Computed values

crystal & space group & theory & conventional cell volume [Å³] & number of atoms in the cell \\
\hline
chalcopyrite ZnSiAs2 & I-42d & HSE06 & 346.7 & 16 \\